Formula & Space group & Functional & Result \\
\hline
Mn$_{2}$CoRu & P4/mmm, tetragonal & r2SCAN meta-GGA & orbital-resolved DOS at E$_{F}$ for Mn 3d (eV⁻¹ per Mn atom) 0.37; orbital-resolved DOS at E$_{F}$ for Co 3d (eV⁻¹ per Co atom) 0.23; orbital-resolved DOS at E$_{F}$ for Ru 4d (eV⁻¹ per Ru atom) 0.94 \\
Ir$_{6}$Ga$_{5}$Al & Immm, orthorhombic & r2SCAN meta-GGA & orbital-resolved DOS at E$_{F}$ for Ir 5d (eV⁻¹ per Ir atom) 0.37; orbital-resolved DOS at E$_{F}$ for Ga 4s (eV⁻¹ per Ga atom) 0.058; orbital-resolved DOS at E$_{F}$ for Ga 4p (eV⁻¹ per Ga atom) 0.081; orbital-resolved DOS at E$_{F}$ for Al 3p (eV⁻¹ per Al atom) 0.072 \\
RuRh$_{6}$Zn & P4/mmm, tetragonal & r2SCAN meta-GGA & orbital-resolved DOS at E$_{F}$ for Ru 4d (eV⁻¹ per Ru atom) 1.17; orbital-resolved DOS at E$_{F}$ for Rh 4d (eV⁻¹ per Rh atom) 0.91; orbital-resolved DOS at E$_{F}$ for Zn 3d (eV⁻¹ per Zn atom) 0.029 \\
La3Pt4Al2 & C2/m & r2SCAN meta-GGA & orbital-resolved DOS at E$_{F}$ for La 5d (eV⁻¹ per La atom) 0.84; orbital-resolved DOS at E$_{F}$ for La 4f (eV⁻¹ per La atom) 0.087; orbital-resolved DOS at E$_{F}$ for Pt 5d (eV⁻¹ per Pt atom) 0.18; orbital-resolved DOS at E$_{F}$ for Al 3p (eV⁻¹ per Al atom) 0.53 \\